DFT results

RbMoTeO6 (P-31m) | SevenNet-0 (machine-learned potential) | unit cell volume 317.7 Å³ | number of formula units Z 2 | volume per atom 17.65 Å³
antifluorite Li2S (Fm-3m) | DFT (PBE) | unit cell volume 186.4 Å³ | number of formula units Z 4
HfSi2CGe2 (P3m1) | PET-MAD-S 1.6 (machine-learned potential) | unit cell volume (Z = 1) 115.3 Å³ | volume per atom 19.22 Å³
SnPbGe2 (Pmc2_1) | DFT (r2SCAN) | unit cell volume 241.7 Å³ | number of atoms in the cell 8
TiCo (P4/mmm) | DFT (PBEsol) | unit cell volume (Z = 1) 25.42 Å³ | volume per atom 12.71 Å³
CuScCl4 (I-4) | DFT (PBEsol) | unit cell volume (12 atoms) 316.9 Å³
UOs2 (P6_3/mmc) | MACE-MPA-0 (machine-learned potential) | unit cell volume 212.9 Å³ | number of formula units Z 4 | volume per atom 17.74 Å³
Au4CuIn4 (I-42m) | hybrid DFT (HSE06) | unit cell volume (18 atoms) 373.1 Å³
ThCl3 (P6_3/m) | DFT (r2SCAN) | unit cell volume 215.6 Å³ | number of formula units Z 2
W3TiC4 (Cmm2) | hybrid DFT (HSE06) | unit cell volume (16 atoms) 165.0 Å³ | volume per atom 10.31 Å³
CaSbAsO6 (P312) | DFT (r2SCAN) | unit cell volume 111.9 Å³ | number of atoms in the cell 9
CsRbCu2Se2 (P2_1/m) | r2SCAN+rVV10 | unit cell volume 402.4 Å³ | number of formula units Z 2 | volume per atom 33.53 Å³
TaTi3C2Si2 (Pmm2) | hybrid DFT (HSE06) | unit cell volume (8 atoms) 109.6 Å³ | volume per atom 13.70 Å³
Zn3InScO6 (R3m) | MACE-MPA-0 (machine-learned potential) | unit cell volume (hexagonal axes) 426.3 Å³ | number of atoms in the cell 33 | volume per atom 12.92 Å³
BaLuInTe4 (Pmc2_1) | r2SCAN+rVV10 | unit cell volume (28 atoms) 941.4 Å³
Mg2AuP2 (R-3m) | DFT (r2SCAN) | unit cell volume (hexagonal axes) 320.7 Å³ | number of atoms in the cell 15
NbWMoSi6 (Fmm2) | PET-MAD-S 1.6 (machine-learned potential) | unit cell volume 492.3 Å³ | number of formula units Z 4
Zn3Mn9O16 (P-4m2) | hybrid DFT (HSE06) | unit cell volume (28 atoms) 305.8 Å³
double perovskite Cs2AgAsBr6 | revTPSS | unit cell volume (40 atoms) 1317 Å³
RbCd4P2As (R-3m) | DFT (PBEsol) | unit cell volume (hexagonal axes) 604.4 Å³ | number of atoms in the cell 24
W2Mo2Ge3Si5 (P4mm) | DFT (r2SCAN) | unit cell volume (12 atoms) 168.0 Å³ | volume per atom 14.00 Å³
Ca2Hg (Pnma) | r2SCAN+rVV10 | unit cell volume (12 atoms) 367.7 Å³ | volume per atom 30.64 Å³
ZrAuIn2 (P4/mmm) | MACE-MPA-0 (machine-learned potential) | unit cell volume (4 atoms) 84.11 Å³ | volume per atom 21.03 Å³
ScN (R3m) | DFT (PBEsol) | unit cell volume (hexagonal axes, Z = 15) 423.1 Å³ | volume per atom 14.10 Å³
BaCaMgAl (F-43m) | DFT (r2SCAN) | unit cell volume 528.5 Å³ | number of formula units Z 4
Cu2TiS4 (Imma) | DFT (r2SCAN) | unit cell volume (28 atoms) 497.6 Å³ | volume per atom 17.77 Å³
LiAgHgSiSe3Te (P1) | DFT (PBEsol) | unit cell volume 204.1 Å³ | number of atoms in the cell 8
CdIn4As4Se (Cm) | DFT (r2SCAN) | unit cell volume 571.8 Å³ | number of formula units Z 2
Pt2Te3 (R-3m) | DFT (r2SCAN) | unit cell volume (hexagonal axes, 30 atoms) 745.2 Å³
Ba3Al2Sn2 (Immm) | DFT (PBEsol) | unit cell volume 484.7 Å³ | number of atoms in the cell 14 | volume per atom 34.62 Å³
LuPd3 (Pm-3m) | SCAN | unit cell volume (4 atoms) 65.29 Å³ | volume per atom 16.32 Å³
LuYAsSb (R3m) | optB88-vdW | unit cell volume (hexagonal axes, Z = 3) 314.9 Å³